First-principles data

Crystal	Symmetry	Functional	Remark	Result
GdLiNiSn	F-43m, #216	r2SCAN	-	unit cell volume (Z = 4) 282.7 Å³
In2SbAs	P-4m2	MACE-MPA-0 (machine-learned potential)	-	unit cell volume 131.8 Å³; number of formula units Z 1
AgRuTa2	I4/mmm, #139	BLYP	-	unit cell volume 138.0 Å³; number of formula units Z 2
AuRbSe2Te	C2/c, #15	r2SCAN	-	unit cell volume (Z = 4) 657.7 Å³
In3PTe3	Pmn21, #31	r²SCAN+rVV10	-	unit cell volume (Z = 2) 457.2 Å³
AlTaY	P4/nmm, #129	r²SCAN+SOC	-	unit cell volume (6 atoms) 135.7 Å³
Al2Si2S5O	Cm	HSE06	-	unit cell volume 350.0 Å³; number of formula units Z 2
As2Sc3Se	P-3m1, #164	r2SCAN	-	unit cell volume (Z = 1) 123.7 Å³
defect chalcopyrite zinc gallium telluride	-	PBE	-	unit cell volume (14 atoms) 440.0 Å³
Ca3Nb2O8	C2/m, #12	vdW-DF-C09	doubtful: it relaxed to a cell whose proportions differ from the given one's by over 8%	unit cell volume (Z = 2) 365.1 Å³; volume per atom 14.04 Å³
HgPdF4	I4/mcm	r2SCAN	-	unit cell volume (24 atoms) 331.0 Å³
Al8Cu4Hf	I4/mmm, #139	r2SCAN	-	unit cell volume (Z = 2) 374.1 Å³